Calculated properties

MgCN2 (space group P63/mmc) (+2.25% shear strain between [1-100] and [11-20]) was studied in GGA-PBEsol, where its lowest zone-center optical phonon frequency (negative if imaginary) equals 30.00 cm⁻¹, its average κ_L at 300 K equals 18.53 W/m-K, its lattice thermal conductivity κ_⊥ (normal to c) at 300 K equals 19.25 W/m-K and its Tr(κ_L)/3 at 300 K with zero isotopic mass variance equals 18.99 W/m-K.

Within BEEF-vdW, Ti2MoPd (space group Fm-3m) is found to have a density of states within about 0.2 eV of the Fermi energy of 0.495 states/eV per atom and a Fermi velocity averaged over the Fermi surface of 3.557 10⁵ m/s.

Within r2SCAN meta-GGA, filled skutterudite PrFe4P12 is found to have a mean Bader charge on praseodymium atoms of 1.71 e, a mean Bader charge on iron atoms of 0.28 e and a mean Bader charge on phosphorus atoms of -0.24 e.

Within r2SCAN meta-GGA, Sr2Fe3O3Se2 (space group Pbam) (at 300 K) is found to have a lattice thermal conductivity (κ_l) along [100] of 2.0 W/m-K, a LTC along the b-axis of 1.4 W/m-K and a lattice thermal conductivity along the c axis of 3.6 W/m-K.

InGa5B2Sb8 (space group R3m) was studied in HSE06 hybrid DFT, where its formation enthalpy equals 0.1 eV/atom.

Within WC, CsZnTlH4 (space group I4mm) is found to have a formation enthalpy of 0.0 eV/atom.

Within r2SCAN meta-GGA, MoCr2Rh5 (space group I4/mmm) is found to have a second-order elastic constant C11 of 404 GPa, a second-order elastic constant C12 of 97.1 GPa, a second-order elastic constant C13 of 187 GPa, a second-order elastic constant C33 of 376 GPa, a second-order elastic constant C44 of 173 GPa and a second-order elastic constant C66 of 82.9 GPa.

P-type conduction in CaBi2 (space group Cmcm) was studied in r²SCAN + spin-orbit coupling (remark: The undoped crystal's own electrons and holes change the coefficient by 10 μV/K or more up to 10²¹ per cm³ at 300 K, up to 10²¹ at 600 K and up to 10²¹ at 900 K, and the second set's often at heavier doping and lower temperature too. Those values, of which some even have their sign reversed, hang on the overlap, and on giving electrons and holes the same relaxation time. r2SCAN can close a real gap), where its thermoelectric power at 300 K and a carrier density of 1e+18 cm⁻³ equals -20 μV/K, its thermoelectric power at 300 K and a carrier density of 1e+19 cm⁻³ equals -20 μV/K, its thermoelectric power at 300 K and a carrier density of 1e+20 cm⁻³ equals -21 μV/K and its thermoelectric power at 300 K and a carrier density of 1e+21 cm⁻³ equals -19 μV/K.